Simulation summary

ZrRuSb in F-43m; r²SCAN; total magnetic moment per formula unit 0.00 μB
CoPtGa2O6 in Pcca; r2SCAN+U (remark: the magnetic order is undecided); magnetic moment 0.00 μB/formula unit
Hf4Hg3TlN2 in P-3m1; r²SCAN; magnetic moment 0.00 μB/formula unit
MnVO4 in C2/c; r2SCAN+U; magnetic moment per formula unit 0.00 μB
Mn2Fe3Ga3 in Cm; r²SCAN; total magnetic moment 0.00 μB per formula unit
AuGeNbO5 in P21; r²SCAN; magnetic moment 0.00 μB per formula unit
Ba8Rh3S in R-3m; r2SCAN+rVV10; magnetic moment 2.05 μB/formula unit
Ag3SbS4 in I-42m; r²SCAN; magnetic moment 0.00 μB/formula unit
NiZrO3 in R-3; DSH (remark: other calculations of this phase find no net moment); magnetic moment 2.0 μB/formula unit
FeUO4 in Pca21; r2SCAN+U; total magnetic moment 0.00 μB per formula unit
Sc2MnFeAu8 in I4/mmm; AM05 (remark: another spin order may be lower); magnetic moment 7.18 μB/formula unit
W2CrS6O3 in Cmmm; r²SCAN (remark: another spin order may be lower); magnetic moment 2.52 μB/formula unit
SrBiPuO6 in P-31c; r²SCAN; net magnetic moment 0.00 μB per formula unit
Li2Be2SiTe5 in C2; r²SCAN; magnetic moment per formula unit 0.00 μB
Cu2Fe2TeO6 in C2/m; r²SCAN (remark: another spin order may be lower); net magnetic moment per f.u. 8.00 μ_B
europium(II) titanate in Pm-3m; rVV10 (remark: in its own antiferromagnetic order); magnetic moment per formula unit 0.00 μB
CaTiCl5 in C2/c; HISS (remark: another spin order may be lower); magnetic moment per formula unit 1.00 μB
Li5BeMn2N3S in Pc; r²SCAN; magnetic moment 0.00 μB per formula unit
BaHg2ZnTe4 in I-42m; r2SCAN+rVV10; net moment 0.00 μB/formula unit
Fe5Co in P-3m1; r²SCAN; magnetic moment 15.03 μB/formula unit
Fe4Co3PtNi2 in P4mm; HSE06 (remark: another spin order may be lower); magnetic moment 19.88 μB/formula unit
FeW3 in Fm-3m; AM05 (remark: another spin order may be lower); magnetic moment 1.90 μB/formula unit
TiNbCo4 in F-43m; GGA-PBEsol (remark: doubtful); total magnetic moment per formula unit 1.27 μB
wolframite-type MnMoO4 in P2/c; r²SCAN (remark: other calculations of this phase find no net moment); total spin moment 5.00 μB/formula unit
yttrium(III) fluoride in Pm-3m; r²SCAN; magnetic moment 0.00 μB/formula unit
Ho2W3O12 in R-3c; r²SCAN (remark: 4f moments left out); total spin moment 0.00 μB per formula unit
TeO2 in P-421m; r2SCAN+D4; magnetic moment 0.00 μB/formula unit
AgAl2PS6 in Fdd2; HSE06; net magnetic moment 0.00 μB/formula unit
VMoSi in F-43m; PBE+rVV10L (remark: another spin order may be lower); net moment per formula unit 1.06 μB
Sc4BiS2 in Pnma; r²SCAN (remark: the magnetic order is undecided); total magnetic moment per formula unit 0.50 μB
BaAlPa2N5 in Immm; r²SCAN; magnetic moment 0.00 μB per formula unit
MnAu2 in I4/mmm; GGA-PBE; total magnetic moment 4.00 μB per formula unit